Calculations on Sb2OSe2 (space group P4/nmm) with HSE06+D3 yield a unit cell volume (10 atoms) of 209.4 Å³ and a volume per atom of 20.94 Å³.

With GGA-PBEsol, we obtain for CN₁₀O₆Sc₁₇ (space group C2/m) a unit cell volume (68 atoms) of 751.4 Å³.